DFT results

Al1 B3 N2 P2 [Cm, #8] by r²SCAN -> unit cell volume (Z = 2) 161.4 Å³, volume per atom 10.08 Å³
Hf2 Se3 [R-3, #148] by PET-MAD-S 1.6 (machine-learned potential) -> unit cell volume (hexagonal axes, 30 atoms) 690.4 Å³
cubic BaSnO3 by r²SCAN -> unit cell volume (5 atoms) 70.51 Å³
B2 Ru5 Sc1 Y2 [P4/mbm, #127] by r²SCAN -> unit cell volume 293.6 Å³, number of atoms in the cell 20, volume per atom 14.68 Å³